According to r²SCAN with spin–orbit coupling, electron carriers in Pt1 S2 (space group R-3m, rhombohedral) (remark: The undoped crystal's own electrons and holes change the coefficient by 10 μV/K or more up to 10¹⁸ per cm³ at 900 K, and the second set's often at heavier doping and lower temperature too. Those values hang on the gap, and on giving electrons and holes the same relaxation time. r2SCAN usually makes a gap too narrow. HSE06 gives these bands a gap of 1.55 eV) has a highest power factor normalised by the relaxation time at 300 K of 38 ×10¹⁰ W/(m K² s), a highest power factor normalised by the relaxation time at 600 K of 97 ×10¹⁰ W/(m K² s) and a highest power factor normalised by the relaxation time at 900 K of 140 ×10¹⁰ W/(m K² s).

At the r2SCAN level, O3 Pd1 Zn2 (space group P-4m2, tetragonal) (temperature: 300) shows a lattice contribution to the c-axis thermal conductivity at 300 K from Boltzmann transport theory at the r2SCAN level of 14.33 W/(m·K) and a r2SCAN gain in phonon thermal conductivity at 300 K with all elements monoisotopic of 9.6 %.

At the r2SCAN level, Nb6 S1 Te1 (space group P-3, trigonal) (superlattice with 3/3 periodicity) shows a ρ of 8.625 g cm⁻³, a mean nearest-neighbor separation of 2.651 angstrom, a lattice parameter a of 7.311 angstrom, a c of 8.947 angstrom, an average distance from Te to its 12 nearest neighbors of 2.924 angstrom and an average distance from S to its 12 nearest neighbors of 2.855 angstrom.

According to r2SCAN, Ca2 Cu1 Pd2 (space group Fdd2, orthorhombic) has an imaginary part of the interband dielectric function at 0.5 eV of 68, an imaginary part of the interband dielectric function at 0.75 eV of 45, an imaginary part of the interband dielectric function at 1 eV of 30, an imaginary part of the interband dielectric function at 1.25 eV of 23, an imaginary part of the interband dielectric function at 1.5 eV of 15 and an imaginary part of the interband dielectric function at 2 eV of 11.

At the LDA level, Br1 Ca1 O1 (space group C2/m, monoclinic) (remark: doubtful) shows a conduction-band effective mass of 1.34 m_0.

At the vdW-DF2 level, the neutral S vacancy (VS) (site 1 of 4) in a sheet of Hf3 Pt1 S8 (36-atom cell, chemical potentials of the pure elements) (remark: doubtful: it includes the strain energy of another functional's geometry) shows a defect formation energy of 1.32 eV.

According to r²SCAN+rVV10 shifted to the HSE06 gap, Br6 Li2 Tc1 (space group R-3, rhombohedral) has a static refractive index n(0) of 2.17, an electronic part of the relative permittivity (εel) of 4.69, a real part of the complex refractive index at 589 nm of 2.34, a birefringence in the long-wavelength limit of 0.023, a birefringence at 589 nm of 0.027 and an Abbe's number of 6.6.

According to r2SCAN, Ir2 Mg1 Se4 (space group Fd-3m, cubic) has a volume of 21.6 A^3/atom.

According to r²SCAN+U, Fe9 O16 Ti3 (space group P-1, triclinic) has a maximum local magnetic moment of 3.75 μB, a μ0M of 0.08 T and an E(lowest non-FM order) − E(FM) of -76 meV per magnetic atom.

At the HSE06 with spin–orbit coupling level, AgZn2GaO4 (space group I-42m) shows an intrinsic carrier conc. (T = 900 K) of 7e+15 cm⁻³.

According to r²SCAN+rVV10, N2 Sb1 Se2 (space group C2/m, monoclinic) has a PDOS(EF) of antimony 5s orbitals per eV per atom of Sb of 0.50, a PDOS(EF) of antimony 5p orbitals per eV per atom of Sb of 0.036, a PDOS(EF) of nitrogen 2p orbitals per eV per atom of N of 0.006 and a PDOS(EF) of selenium 4p orbitals per eV per atom of Se of 0.88.

According to r2SCAN, La2MnNiGe4 (space group Amm2) has a bulk modulus of 85 GPa.